DFT results

According to DFT (PBE), CoPd2Si6 [Immm] has a conventional cell volume of 270.8 Å³, a number of atoms in the cell of 18 and a volume per atom of 15.04 Å³.
At the DFT (PBEsol) level, Pt2GeSi [Pmc21] shows a conventional cell volume of 124.4 Å³, a number of formula units Z of 2 and a volume per atom of 15.55 Å³.